First-principles data

Q: What does r2SCAN give for Ca2B2O5 (P212121) (at 600 K)?
A: The median free path (heat carriers) is 9.4 nm, the median speed (heat carriers) is 3.3 km/s and the median lifetime (heat carriers) is 2.6 ps.

Task: estimate the r2SCAN+U result for ScGaCr2O6 (R3) (temp. 600 K).
Answer: median free path (heat carriers) 30 nm, median speed (heat carriers) 4.2 km/s and median lifetime (heat carriers) 5.8 ps

Task: estimate the r2SCAN result for LaAlSe2 (Pm) (temp. 300 K).
Answer: median free path (heat carriers) 29 nm, median speed (heat carriers) 2.3 km/s and median lifetime (heat carriers) 12 ps

Task: estimate the r2SCAN result for MgCr5Se8 (F-43m) (at 300 K).
Answer: median free path (heat carriers) 38 nm, median speed (heat carriers) 2.3 km/s and median lifetime (heat carriers) 15 ps

Q: What does r2SCAN give for HoNiBi (F-43m) (at 300 K)?
A: The median free path (heat carriers) is 36 nm, the median speed (heat carriers) is 2.0 km/s and the median lifetime (heat carriers) is 17 ps.

Task: estimate the r2SCAN result for BeP2 (C2/c) (at 300 K).
Answer: median free path (heat carriers) 370 nm, median speed (heat carriers) 4.7 km/s and median lifetime (heat carriers) 72 ps

Task: estimate the r2SCAN+U result for Ni2GaSbO6 (R3) (temp. 600 K).
Answer: median free path (heat carriers) 29 nm, median speed (heat carriers) 3.6 km/s and median lifetime (heat carriers) 6.6 ps

Task: estimate the r2SCAN+U result for NiHfF6 (R-3) (temp. 300 K).
Answer: median free path (heat carriers) 14 nm, median speed (heat carriers) 2.4 km/s and median lifetime (heat carriers) 5.7 ps

Task: estimate the r2SCAN+rVV10 result for ordered BaTe0.8Se0.2 (Immm) (temp. 300 K).
Answer: median free path (heat carriers) 28 nm, median speed (heat carriers) 1.5 km/s and median lifetime (heat carriers) 15 ps

Q: What does r2SCAN give for Ni7PdSi8 (P-1) (temp. 600 K)?
A: The median free path (heat carriers) is 22 nm, the median speed (heat carriers) is 3.8 km/s and the median lifetime (heat carriers) is 5.2 ps.

Task: estimate the r2SCAN result for Hf3Ni3As4 (I-43d) (temp. 600 K).
Answer: median free path (heat carriers) 25 nm, median speed (heat carriers) 2.4 km/s and median lifetime (heat carriers) 11 ps

Task: estimate the r2SCAN+rVV10 result for Sr4BiPO (I4mm) (temp. 300 K).
Answer: median free path (heat carriers) 19 nm, median speed (heat carriers) 2.3 km/s and median lifetime (heat carriers) 7.8 ps

Q: What does r2SCAN+rVV10 give for antimony sulfobromide (Pnma) (temp. 300 K)?
A: The median free path (heat carriers) is 10 nm, the median speed (heat carriers) is 1.7 km/s and the median lifetime (heat carriers) is 6.3 ps.

Task: estimate the r2SCAN result for La2O2(O2) (Immm) (temp. 300 K).
Answer: median free path (heat carriers) 24 nm, median speed (heat carriers) 2.7 km/s and median lifetime (heat carriers) 9.1 ps

Task: estimate the r2SCAN result for Y3Al5S12 (Ia-3d) (temp. 600 K).
Answer: median free path (heat carriers) 31 nm, median speed (heat carriers) 3.2 km/s and median lifetime (heat carriers) 7.8 ps

Task: estimate the r2SCAN+rVV10 result for Rb2PbThSe4 (P2/m) (temp. 300 K).
Answer: median free path (heat carriers) 17 nm, median speed (heat carriers) 1.5 km/s and median lifetime (heat carriers) 9.9 ps

Q: What does r2SCAN give for BiGaRuO6 (P42nm) (temp. 300 K)?
A: The median free path (heat carriers) is 48 nm, the median speed (heat carriers) is 3.0 km/s and the median lifetime (heat carriers) is 15 ps.

Task: estimate the r2SCAN result for ordered Ba0.8Ca0.2F2 (I4/m) (temp. 300 K).
Answer: median free path (heat carriers) 25 nm, median speed (heat carriers) 2.3 km/s and median lifetime (heat carriers) 9.5 ps

Q: What does r2SCAN give for barium tetragermanate-type BaSi4O9 (P321) (temp. 300 K)?
A: The median free path (heat carriers) is 20 nm, the median speed (heat carriers) is 2.6 km/s and the median lifetime (heat carriers) is 9.4 ps.

Task: estimate the r2SCAN+rVV10 result for Sr6Te3SeS2 (C2/m) (temp. 600 K).
Answer: median free path (heat carriers) 18 nm, median speed (heat carriers) 2.0 km/s and median lifetime (heat carriers) 7.6 ps

Task: estimate the r2SCAN+rVV10 result for SiNF (Pmn21) (temp. 600 K).
Answer: median free path (heat carriers) 8.4 nm, median speed (heat carriers) 5.3 km/s and median lifetime (heat carriers) 1.5 ps

Q: What does r2SCAN+U give for Ca3NiTiO6 (R-3c) (temp. 300 K)?
A: The median free path (heat carriers) is 11 nm, the median speed (heat carriers) is 3.7 km/s and the median lifetime (heat carriers) is 3.1 ps.

Task: estimate the r2SCAN result for Ac2O2Se (P-3m1) (at 300 K).
Answer: median free path (heat carriers) 53 nm, median speed (heat carriers) 2.0 km/s and median lifetime (heat carriers) 26 ps

Q: What does r2SCAN give for SrGa4O7 (Pmn21) (temp. 300 K)?
A: The median free path (heat carriers) is 2.0 nm, the median speed (heat carriers) is 1.7 km/s and the median lifetime (heat carriers) is 1.4 ps.

Q: What does r2SCAN+rVV10 give for BaSr3Sb2O (I4mm) (temp. 600 K)?
A: The median free path (heat carriers) is 12 nm, the median speed (heat carriers) is 2.1 km/s and the median lifetime (heat carriers) is 5.2 ps.

Q: What does r2SCAN give for AgSi2BO6 (C2/c) (at 300 K)?
A: The median free path (heat carriers) is 3.7 nm, the median speed (heat carriers) is 3.3 km/s and the median lifetime (heat carriers) is 1.1 ps.

Q: What does r2SCAN+rVV10 give for ScPSe2S2 (P-1) (temp. 600 K)?
A: The median free path (heat carriers) is 14 nm, the median speed (heat carriers) is 2.0 km/s and the median lifetime (heat carriers) is 5.9 ps.

Task: estimate the r2SCAN+U result for Sr2Mn2SnO8 (C2/m) (at 600 K).
Answer: median free path (heat carriers) 27 nm, median speed (heat carriers) 3.2 km/s and median lifetime (heat carriers) 7.3 ps

Q: What does r2SCAN give for TiGeSi (C2/c) (temp. 300 K)?
A: The median free path (heat carriers) is 35 nm, the median speed (heat carriers) is 3.5 km/s and the median lifetime (heat carriers) is 9.4 ps.

Q: What does r2SCAN give for Mg4B6O12Se (I-43m) (temp. 600 K)?
A: The median free path (heat carriers) is 42 nm, the median speed (heat carriers) is 4.0 km/s and the median lifetime (heat carriers) is 8.7 ps.

Task: estimate the r2SCAN+U result for CuFeAlO4 (P4122) (temp. 600 K).
Answer: median free path (heat carriers) 16 nm, median speed (heat carriers) 3.7 km/s and median lifetime (heat carriers) 3.6 ps

Q: What does r2SCAN give for brannerite-type cadmium metavanadate (C2/m) (temp. 600 K)?
A: The median free path (heat carriers) is 1.8 nm, the median speed (heat carriers) is 2.9 km/s and the median lifetime (heat carriers) is 0.73 ps.